First-principles data

## AuBe (P213)
DFT-r2SCAN results
electrons per atom (filled shells, Au 5d): 9.5
band centre from the Fermi level (filled shells, Au 5d): -5.55 eV

## CaTiSeO6 (P-31c)
DFT-r2SCAN results
electrons per atom (filled shells, Ti 3d): 1.9
band centre from the valence band top (filled shells, Ti 3d): -2.70 eV
electrons per atom (filled shells, Se 4p): 1.3
band centre from the valence band top (filled shells, Se 4p): -5.92 eV
electrons per atom (filled shells, O 2p): 4.9
band centre from the valence band top (filled shells, O 2p): -2.14 eV

## rhombohedral Au₆MnZn₁₂ (R3̄)
DFT-r2SCAN results
electrons per atom (filled shells, Mn 3d): 5.7
band centre from the Fermi level (filled shells, Mn 3d): -3.22 eV
electrons per atom (filled shells, Au 5d): 9.8
band centre from the Fermi level (filled shells, Au 5d): -5.35 eV
electrons per atom (filled shells, Zn 3d): 10
band centre from the Fermi level (filled shells, Zn 3d): -7.82 eV

## orthorhombic AuIrLa₂Zn₄ (Amm2)
DFT-r2SCAN results
electrons per atom (filled shells, La 5d): 2.7
band centre from the Fermi level (filled shells, La 5d): -2.59 eV
electrons per atom (filled shells, La 4f): 0.2
band centre from the Fermi level (filled shells, La 4f): -1.75 eV
electrons per atom (filled shells, Ir 5d): 8.3
band centre from the Fermi level (filled shells, Ir 5d): -2.36 eV

## monoclinic BaF₈Sc₂ (C2/m)
DFT-r2SCAN results
electrons per atom (filled shells, Ba 5p): 5.9
band centre from the valence band top (filled shells, Ba 5p): -8.42 eV
electrons per atom (filled shells, Sc 3d): 1.0
band centre from the valence band top (filled shells, Sc 3d): -2.60 eV
electrons per atom (filled shells, F 2p): 5.6
band centre from the valence band top (filled shells, F 2p): -1.79 eV

## MgPdSi2 (P21/m)
DFT-r2SCAN results
electrons per atom (filled shells, Pd 4d): 9.3
band centre from the Fermi level (filled shells, Pd 4d): -4.44 eV
electrons per atom (filled shells, Si 3p): 3.1
band centre from the Fermi level (filled shells, Si 3p): -4.02 eV

## tetragonal Ba₂Bi₂O₅ (P4/mmm)
DFT-r2SCAN results
electrons per atom (filled shells, O 2p): 5.1
band centre from the Fermi level (filled shells, O 2p): -3.79 eV

## tetragonal B₂C₂La (P4/mbm)
DFT-r2SCAN results
electrons per atom (filled shells, La 5d): 1.7
band centre from the Fermi level (filled shells, La 5d): -4.00 eV
electrons per atom (filled shells, La 4f): 0.2
band centre from the Fermi level (filled shells, La 4f): -2.59 eV
electrons per atom (filled shells, B 2p): 2.2
electrons per atom (filled shells, C 2p): 3.3

## LaRhSi2 (Pnma)
DFT-r2SCAN results
electrons per atom (filled shells, La 5d): 2.3
band centre from the Fermi level (filled shells, La 5d): -2.70 eV
electrons per atom (filled shells, La 4f): 0.2
band centre from the Fermi level (filled shells, La 4f): -1.94 eV
electrons per atom (filled shells, Rh 4d): 8.4
band centre from the Fermi level (filled shells, Rh 4d): -3.16 eV

## tetragonal BaIrRhSi₂ (I4̄m2)
DFT-r2SCAN results
electrons per atom (filled shells, Si 3p): 3.0
band centre from the Fermi level (filled shells, Si 3p): -3.62 eV

## C14H12Br4 (P-1)
r2SCAN+rVV10 results
electrons per atom (filled shells, C 2p): 3.1
electrons per atom (filled shells, H 1s): 0.7
band centre from the valence band top (filled shells, H 1s): -5.98 eV
electrons per atom (filled shells, Br 4p): 5.2
band centre from the valence band top (filled shells, Br 4p): -2.02 eV

## tetragonal barium holmium tantalate (Ba₂HoTaO₆) (I4/m)
DFT-r2SCAN results
electrons per atom (filled shells, O 2p): 5.1
band centre from the valence band top (filled shells, O 2p): -1.65 eV